Simulation summary

rock-salt NaBr (Fm-3m, No. 225) by DFT-PBEsol -> static dielectric constant 6.5; vs experiment: static permittivity 6.44 (298 K, at 1.6 kHz)
Cs2TaSeBr5 (I4mm, No. 107) by hybrid DFT (HSE06) -> calculated E_g 2.56 eV
Cu2ZnIn2S5 (C2221, No. 20), temperature: 300 by DFT (r2SCAN) -> lattice thermal conductivity κ_L in the c direction at 300 K from the phonon BTE with the r2SCAN functional 7.42 W m-1 K-1, increase in κ_L from natural abundance to isotopically pure at 300 K in r2SCAN 0.6 %
Sc2WO6 (P42/mnm, No. 136), W-on-Sc antisite defect (WSc) by hybrid DFT (HSE06) -> (+2/+3) thermodynamic transition level above the valence band edge 3.00 eV, (+2/+3) thermodynamic transition level below the conduction band edge 0.93 eV, (+1/+2) thermodynamic transition level above the valence band edge 3.07 eV, (+1/+2) thermodynamic transition level below the conduction band edge 0.86 eV, (0/+1) thermodynamic transition level above the valence band edge 3.33 eV, (0/+1) thermodynamic transition level below the conduction band edge 0.60 eV
rock-salt CaSe (Fm-3m), Se vacancy by hybrid DFT (HSE06) (remark: further charges may be stable) -> (+1/+2) thermodynamic transition level above the valence band edge 1.33 eV, (+1/+2) thermodynamic transition level below the conduction band edge 1.63 eV, (0/+1) thermodynamic transition level above the valence band edge 2.34 eV, (0/+1) thermodynamic transition level below the conduction band edge 0.62 eV
La2Au4Zn3Sn (P-4m2, No. 115) by DFT (r2SCAN) -> D(E_F) 0.52 per eV per atom
La3Ir2Cu4 (C2/m, No. 12) by DFT (r2SCAN) -> C11 108 GPa, C12 85.1 GPa, C13 66.9 GPa, C22 140 GPa, C23 82.2 GPa, C33 123 GPa
Cs3RbTlBr5 (P1, No. 1) by DFT (r2SCAN) -> G_VRH 5.51 GPa, Young's modulus (Voigt–Reuss–Hill average) 14.42 GPa, highest phonon frequency at q = 0 for the cell used in the calculation 90.13 cm-1, mixing energy relative to Cs4TlBr5 and Rb4TlBr5 in the I4 structure 3.452 meV/atom, Voigt-Reuss-Hill Poisson ratio ν_VRH 0.309, polycrystalline longitudinal elastic wave velocity v_l 2.230 km s⁻¹
InS (Pnnm), holes by r²SCAN + SOC -> Seebeck coefficient S at T = 300 K and doping concentration 1e+18 cm⁻³ 498 μV K⁻¹, Seebeck coefficient S at T = 300 K and doping concentration 1e+19 cm⁻³ 302 μV K⁻¹, Seebeck coefficient S at T = 300 K and doping concentration 1e+20 cm⁻³ 128 μV K⁻¹, Seebeck coefficient S at T = 300 K and doping concentration 1e+21 cm⁻³ 35 μV K⁻¹
2H-CuGaO2 (P63/mmc), +2% uniaxial strain along [0001] by LDA (VWN) -> calculated E_g 0.85 eV; vs experiment: unstrained CuGaO2 (delafossite): optical gap 3.6 eV (direct absorption edge)
Sn0.062Cd0.938S (P63mc, No. 186), random mixed crystal by r²SCAN+rVV10 -> cell volume per atom 25.3 A^3/atom
Mn7F16 (R-3) by r²SCAN+U shifted to the HSE06 gap -> ordinary refractive index at 589 nm 1.61, refractive index for 589 nm light polarised parallel to the c-axis 2.62
amorphous Ti30Mg28Zr23N19 by DFT (r2SCAN) (remark: a learned potential made the glass; some cells are partly ordered; not converged) -> Seebeck coefficient S at 300 K 3.7 μV K⁻¹
HfZnGa (21-30) (P-6m2, No. 187) by DFT-PBEsol -> surface energy σ 1.76 J/m^2
VCuAl2 (110) (P4/mmm, No. 123) by r²SCAN+rVV10 -> vacuum work function 3.93 eV
Fe5(PO4)4 (P-1, No. 2) by DFT (r2SCAN) -> G-modulus 42 GPa, Young's modulus (Y) 106 GPa
Co2PtSb6 (P-31m) by DFT (r2SCAN) -> plasma energy ħω_p 3.47 eV, Fermi velocity v_F (rms) 4.58 ×10⁵ m/s, ρ_0λ product 19.6 ×10⁻¹⁶ Ω m², ω_p,min 3.24 eV, maximum Drude plasma frequency 3.89 eV, resistivity scaling figure of merit ρλ for the best axis 15.3 ×10⁻¹⁶ Ω m²
ZnBe3O4 (I-42m, No. 121) by DFT (r2SCAN) -> max. phonon frequency 973 cm-1, highest Γ-point LO phonon wavenumber 973 cm-1, average phonon frequency 532 cm-1, Debye temperature Θ_D based on the mean phonon frequency ⟨ω⟩ 1020 K, largest frequency gap in the phonon band structure 58 cm-1, ZPVE 98.9 meV/atom
Cu2Ti3V(PO4)6 (P1) by r²SCAN+U -> D_calc 3.33 g/cm³
Fe2(NH3)10OCl4·8NH3 (P-1, No. 2) by r²SCAN+U+rVV10 -> per-atom electron population of the occupied H(1s) states 0.5, H 1s-band center vs. VBM (occupied states) -6.14 eV, per-atom electron population of the occupied Cl(3p) states 5.7, Cl 3p-band center vs. VBM (occupied states) -1.39 eV
Cu(111)/Ta2O5(110) interface by r²SCAN+rVV10 (remark: this method failed a lab check: a work of adhesion's change between two substrates) -> work of separation (WoS) 1.04 J/m^2, effective work of adhesion min(W_sep, 2γ_metal) 1.04 J/m^2, Young contact angle θ_Y 116 °
CoNi3Ge2 (P-1, No. 2) by DFT (r2SCAN) -> average net Bader charge per Co atom 0.01 e, average net Bader charge per Ni atom -0.05 e, average net Bader charge per Ge atom 0.07 e
C6H4N2O4 (P21/c, No. 14) by r²SCAN+rVV10 shifted to the HSE06 gap -> n(589 nm) at 5° from c 1.81, refractive index at 589 nm for light polarized along b 1.90, n(589 nm) nearly ⊥ bc 2.12
XA-type Fe2CoSi by GAM -> cell volume per atom 10.9 A^3/atom
SrBiO3 (C2/m, No. 12) by r²SCAN + SOC (remark: The undoped crystal's own electrons and holes change the coefficient by 10 μV/K or more up to 10¹⁸ per cm³ at 600 K and up to 10¹⁹ at 900 K, and the second set's often at heavier doping and lower temperature too. Those values, of which some even have their sign reversed, hang on the gap, and on giving electrons and holes the same relaxation time. r2SCAN usually makes a gap too narrow. HSE06 gives these bands a gap of 0.97 eV) -> undoped σ/τ along the least conducting axis at 300 K 4.1e-05 ×10¹⁸ per Ω m s, undoped σ/τ along the least conducting axis at 600 K 0.026 ×10¹⁸ per Ω m s, undoped σ/τ along the least conducting axis at 900 K 0.30 ×10¹⁸ per Ω m s
wurtz-stannite Cu2CdSnS4 by DFT (r2SCAN) -> per-atom electron population of the occupied Sn(5p) states 2.0, per-atom electron population of the occupied S(3p) states 4.9, S 3p-band center vs. VBM (occupied states) -4.00 eV
La2Au4AgSn3 (P-4m2, No. 115) by PET-OMat-S (machine-learned potential) (remark: without LO-TO splitting) -> ω_max(Γ) 185 cm-1
LaCu2BiS4 (P2/m, No. 10) by MACE-MPA-0 (machine-learned potential) (remark: without LO-TO splitting) -> ω_max(Γ) 286 cm-1
C6H6Cl6FeO9Ru2 (P-1, No. 2), at 0.5 GPa by DFT (r2SCAN) -> net magnetization 0.13 Bohr magnetons per atom
HfSiC2 (P-4m2, No. 115), B-on-C substitution (BC), 1 in 16 by hybrid DFT (HSE06) -> calculated largest eigenvalue gap in the neighborhood of the Fermi level 0.442 eV, calculated ε(lowest unoccupied) − ε(highest occupied) 0.442 eV, total spin magnetic moment of the cell 1 μ_B, maximum local spin moment 0.310 μ_B
C6H8Br2Cl4N4Pd (C2/c) by r²SCAN+rVV10 -> average electron effective mass 3.10 mₑ
OsSiTe (010) (Pmn21, No. 31) by r²SCAN+rVV10 -> surface IP 5.20 eV